Computed values

CaZnSn in P63mc, positive charge carriers (holes)
functional: r2SCAN+SOC
remark: The undoped crystal's own electrons and holes change the coefficient by 10 μV/K or more up to 10²⁰ per cm³ at 300 K, up to 10²⁰ at 600 K and up to 10²⁰ at 900 K, and the second set's often at heavier doping and lower temperature too. Those values, of which some even have their sign reversed, hang on the overlap, and on giving electrons and holes the same relaxation time. r2SCAN can close a real gap
Seebeck coefficient at 300 K (doping 1e+18 per cm³): -17 μV/K
Seebeck coefficient at 300 K (doping 1e+19 per cm³): -16 μV/K
Seebeck coefficient at 300 K (doping 1e+20 per cm³): -14 μV/K
Seebeck coefficient at 300 K (doping 1e+21 per cm³): 16 μV/K

Y2Ru5AlSi2 in P4/mbm
functional: r²SCAN
field gradient Vzz (Y): 10.8 ×10²¹ V/m²
field gradient's asymmetry (Y): 0.65
field gradient Vzz (Al): 1.07 ×10²¹ V/m²
field gradient's asymmetry (Al): 0.00
quadrupole coupling size (Al): 3.80 MHz
highest NQR line (Al): 1.14 MHz